First-principles data

compound & symmetry & theory & result \\
\hline
tantalum monosulfide & R-3m & r²SCAN+rVV10 & volume of the conventional unit cell (hexagonal axes) 228.4 Å³; number of atoms in the cell 12; volume per atom 19.03 Å³ \\
Ba$_2$Au$_2$Ag$_2$SnGe$_3$ & C2 & DFT (PBEsol) & volume of the conventional unit cell 460.6 Å³; number of formula units Z 2 \\
TaGa$_2$O$_4$ & Imma & DFT (PBEsol) & volume of the conventional unit cell 385.6 Å³; number of formula units Z 4 \\
SrMgIn$_8$ & P4/m & r2SCAN meta-GGA & volume of the conventional unit cell (10 atoms) 266.3 Å³ \\
CdZn$_3$SeTe$_3$ & R3m & r²SCAN+D4 & volume of the conventional unit cell (hexagonal axes, 24 atoms) 678.7 Å³; volume per atom 28.28 Å³ \\
niobium gold nitride Nb3AuN & Pm-3m, cubic & rMS-RPBEl & volume of the conventional unit cell (Z = 1) 75.78 Å³ \\
marcasite-type osmium dinitride & - & MS-B86bl & volume of the conventional unit cell (6 atoms) 54.61 Å³; volume per atom 9.101 Å³ \\
Sr8Mn2As2O7 & R-3m & r2SCAN meta-GGA & volume of the conventional unit cell (hexagonal axes) 1055 Å³; number of formula units Z 3 \\